Simulation summary

Cd4CsSb3 (space group P4/mmm) was studied in r²SCAN+rVV10, where its fraction of incident sunlight absorbed by an opaque specimen equals 57 %, its visible light transmittance of a 10 nm film equals 21 %, its width of the photon-energy range with hyperbolic dispersion equals 0.00 eV and its mean ε2 over 800–2500 nm (interband only, no Drude term) equals 1.5. BiSb2Te3 (space group P-3m1) was studied in r²SCAN+rVV10, where its fraction of incident sunlight absorbed by an opaque specimen equals 34 %, its visible light transmittance of a 10 nm film equals 7 %, its width of the photon-energy range with hyperbolic dispersion equals 0.00 eV and its mean ε2 over 800–2500 nm (interband only, no Drude term) equals 27. PtHfSi (space group Pnma) was studied in r2SCAN, where its fraction of incident sunlight absorbed by an opaque specimen equals 49 %, its visible light transmittance of a 10 nm film equals 21 %, its width of the photon-energy range with hyperbolic dispersion equals 0.00 eV and its mean ε2 over 800–2500 nm (interband only, no Drude term) equals 22. Within r2SCAN, TiRu2Ge (space group P4/mmm) is found to have a fraction of incident sunlight absorbed by an opaque specimen of 46 %, a visible light transmittance of a 10 nm film of 15 %, a width of the photon-energy range with hyperbolic dispersion of 0.00 eV and a mean ε2 over 800–2500 nm (interband only, no Drude term) of 19. IrBiSb (space group P21/c) was studied in r2SCAN, where its fraction of incident sunlight absorbed by an opaque specimen equals 48 %, its visible light transmittance of a 10 nm film equals 19 %, its width of the photon-energy range with hyperbolic dispersion equals 0.00 eV and its mean ε2 over 800–2500 nm (interband only, no Drude term) equals 26.